With r²SCAN, we obtain for Cs2KAlH6 (No. 225) a volume of the conventional unit cell (40 atoms) of 691.4 Å³.
With r²SCAN, we obtain for BaCaRu2O6 (I-42m) a unit cell volume (20 atoms) of 245.6 Å³ and a volume per atom of 12.28 Å³.
With SevenNet-0+D3(BJ) (machine-learned potential), we obtain for ThOHI (No. 166) a unit cell volume (hexagonal axes) of 462.0 Å³ and a number of formula units Z of 6.
Calculations on BaNi2P2 (No. 139) with PBE yield a conventional cell volume (Z = 2) of 187.0 Å³.
Calculations on NbNOF6 (No. 199) with r2SCAN+rVV10 yield a unit cell volume (72 atoms) of 974.2 Å³.
Calculations on Ca3Cr2O7 (No. 36) with r2SCAN+U yield a cell volume V (48 atoms) of 541.0 Å³.
With HSE06, we obtain for BaAg3In (No. 107) a unit cell volume (Z = 2) of 268.9 Å³.
Calculations on HgGa2As2 (No. 65) with LDA yield a volume of the unit cell of 196.7 Å³ and a number of formula units Z of 2.
Calculations on In2S (No. 12) with PBEsol yield a conventional cell volume of 298.5 Å³ and a number of atoms in the cell of 12.
Calculations on AlTe2 (No. 12) with r2SCAN+rVV10 yield a unit cell volume of 381.0 Å³, a number of formula units Z of 4 and a volume per atom of 31.75 Å³.
Calculations on MnSnSb2O8 (Cmmm) with r²SCAN (remark: not the ground state) yield a cell volume (24 atoms) of 285.0 Å³.
Calculations on K2TeO3 (No. 147) with r²SCAN yield a unit cell volume (12 atoms) of 241.6 Å³ and a volume per atom of 20.13 Å³.
With r²SCAN, we obtain for Be2GaGeSiN5 (No. 4) a conventional cell volume (40 atoms) of 370.8 Å³.
Calculations on Ta4CoGe (P4/mcc) with r²SCAN yield a unit cell volume (12 atoms) of 193.8 Å³ and a volume per atom of 16.15 Å³.
With PBE, we obtain for KSe3Br (No. 160) a volume of the unit cell (hexagonal axes) of 548.5 Å³ and a number of atoms in the cell of 15.
With SevenNet-0 (machine-learned potential), we obtain for Pb3S2Se (P-3m1) a unit cell volume of 168.5 Å³, a number of atoms in the cell of 6 and a volume per atom of 28.08 Å³.